At the PBEsol, with the gap widened to HSE06's level, MgBeSn2P4 in I-4 shows an electronic permittivity with the gap widened to HSE06's of 9.0 and a static permittivity with the gap widened to HSE06's of 11.4.